Calculated properties

- Gd2RuO6 (space group C2/c): r²SCAN and HSE06 strongest infrared line 735 cm-1, strongest infrared line's intensity 903 km/mol, total infrared intensity 7923 km/mol, highest polar longitudinal frequency 817 cm-1